Ba5Se4Te (I4/m, No. 87); PET-OMAD-S+D3(BJ) (machine-learned potential); cell volume 702.7 Å³; number of formula units Z 2
AgInSb (R3m); PET-OMAD-S (machine-learned potential); unit-cell volume (hexagonal axes, Z = 3) 206.6 Å³; volume per atom 22.95 Å³
MnPt3Se8 (C2/m, No. 12); r2SCAN+rVV10; unit cell volume (24 atoms) 509.2 Å³
Na3H6PO7 (R3, No. 146); GGA-PBE; volume of the conventional unit cell (hexagonal axes, Z = 3) 478.9 Å³; volume per atom 9.390 Å³
PbBi30TcSe40S8 (P1, No. 1); r2SCAN+rVV10; volume of the conventional unit cell 2366 Å³; number of atoms in the cell 80
LiNbO3 (P-1); GGA-PBEsol; unit cell volume (Z = 2) 122.5 Å³; volume per atom 12.25 Å³
Hf2CP (P63/mmc); MACE-MPA-0 (machine-learned potential); unit-cell volume 121.1 Å³; number of formula units Z 2; volume per atom 15.13 Å³
MnPd2Cu (Fm-3m); LDA; volume of the unit cell 209.3 Å³; number of formula units Z 4; volume per atom 13.08 Å³
C15 NbCo2 (Fd-3m, No. 227); r2SCANh; conventional cell volume (24 atoms) 313.7 Å³
Ba2MgInSi2 (Pmm2, No. 25); r²SCAN; conventional cell volume (6 atoms) 185.1 Å³
Ni2Cu5 (C2/m, No. 12); PW91; unit cell volume (14 atoms) 161.1 Å³; volume per atom 11.50 Å³
TiW2NbSi4 (Pmm2); PET-OMat-S (machine-learned potential); unit cell volume (8 atoms) 121.4 Å³
CrFe2AuN (P4/mmm, No. 123); GGA-PBEsol; volume of the unit cell 56.45 Å³; number of formula units Z 1
MoOSe (P213, No. 198); GGA-PBEsol; unit cell volume (Z = 4) 172.1 Å³; volume per atom 14.34 Å³
2H-SiC; PET-MAD-S 1.6 (machine-learned potential); unit cell volume 41.49 Å³; number of atoms in the cell 4; volume per atom 10.37 Å³
LuY5Bi6 (C2/m, No. 12); PET-OMAD-S (machine-learned potential); cell volume 725.9 Å³; number of atoms in the cell 24
ZrTiTa2N4 (Pmm2, No. 25); GGA-PBEsol; cell volume V 84.19 Å³; number of formula units Z 1; volume per atom 10.52 Å³
PuSb (Pm-3m, No. 221); GGA-PBEsol; unit cell volume 50.71 Å³; number of formula units Z 1
CuHg2AlTe4 (Pmn21, No. 31); r²SCAN; cell volume 498.9 Å³; number of atoms in the cell 16
CaCd2S3 (Cmmm, No. 65); PET-OMat-S (machine-learned potential); unit cell volume 301.7 Å³; number of formula units Z 2
Cu10AgAu (C2/m, No. 12); HSE; volume of the conventional unit cell (24 atoms) 311.3 Å³
NiCu2 (Fm-3m); GGA-PBE; unit cell volume 166.4 Å³; number of formula units Z 4
Ge2Si (P3m1, No. 156); r²SCAN; cell volume V (6 atoms) 130.7 Å³
Cd3ZnSe4 (Cm); MACE-MPA-0 (machine-learned potential); unit cell volume (16 atoms) 455.7 Å³; volume per atom 28.48 Å³
CoNbTe2 (Pmna, No. 53); r2SCAN+rVV10; unit cell volume (Z = 4) 363.4 Å³
In3Ga2Sb5 (Cm); HSE; unit-cell volume 650.0 Å³; number of formula units Z 2
zinc-blende InAs; GFN1-xTB (tight binding); volume of the unit cell (8 atoms) 225.3 Å³; volume per atom 28.16 Å³
Sc5GeS5 (C2/m); GGA-PBEsol; unit-cell volume 419.8 Å³; number of atoms in the cell 22; volume per atom 19.08 Å³
SiSe (Cmcm); HSE06+D3; unit cell volume (Z = 4) 187.6 Å³; volume per atom 23.45 Å³
Sc3Ga3Al2O12 (Ia-3d, No. 230); GGA-PBEsol; volume of the unit cell (Z = 8) 1648 Å³
NiPdPt4Ge3 (Pm, No. 6); GGA-PBE; volume of the unit cell (Z = 1) 138.4 Å³
BaMg2HgCd (I4mm); r²SCAN; cell volume 288.4 Å³; number of atoms in the cell 10